alpha-Pt2Si, (112) surface; PBEsol; work function Φ: 5.3 eV; vs experiment: Pt2Si (I4/mmm): work function 5.6 eV
CaNbSbO6 (P-31c), 121Sb Mössbauer spectrum; r²SCAN; Sb isomer shift relative to InSb: 8.16 mm/s; quadrupolar coupling constant at the Sb nucleus: -0.88 mm/s; electric field gradient (EFG) Vzz at antimony nuclei: 2.00 ×10²¹ V/m²; Sb quadrupolar asymmetry parameter ηQ: 0.00